Calculated properties

compound	space group	functional	result
Ru2SrO6	P63/mcm	MACE-MPA-0 (machine-learned potential)	cell volume V (Z = 2) 264.9 Å³
V2TiC2	Immm	DFT (PBEsol)	cell volume V (Z = 2) 108.3 Å³
Ti2ZrHfN4	R-3m	PET-OMat-S (machine-learned potential)	cell volume V (hexagonal axes) 259.4 Å³; number of atoms in the cell 24
BiSBr	P21/m	HSE06+D3	cell volume V 186.7 Å³; number of formula units Z 2; volume per atom 31.12 Å³
CdHfF6	R-3	DFT (PBEsol)	cell volume V (hexagonal axes) 444.1 Å³; number of atoms in the cell 24
4H-Ag	P63/mmc	PET-OMAD-S (machine-learned potential)	cell volume V 66.48 Å³; number of atoms in the cell 4
LuSbO3	R3m	rVV10	cell volume V (hexagonal axes, Z = 3) 258.7 Å³; volume per atom 17.24 Å³
IrAlIn6SiO8	F-43m	DFT (PBE)	cell volume V 1030 Å³; number of atoms in the cell 68
diamond-cubic Ge	Fd-3m	DFT (PBEsol)	cell volume V (8 atoms) 182.7 Å³
Al2In4P3Sb2As	R3	DFT (PBEsol)	cell volume V (hexagonal axes, Z = 3) 963.1 Å³
MoTa4	R-3m	DFT (r2SCAN)	cell volume V (hexagonal axes) 262.2 Å³; number of atoms in the cell 15; volume per atom 17.48 Å³
SnZn2S4	I-4	DFT (r2SCAN)	cell volume V 313.5 Å³; number of formula units Z 2